- C15 ZrZn2 [Fd-3m]: r²SCAN (remark: doubtful) electrons' mean free path at 300 K 1.465 nm